First-principles data

[GGA-PBEsol] cubic perovskite rubidium lead trichloride: energy relative to the R-3c structure = 33.92 meV/atom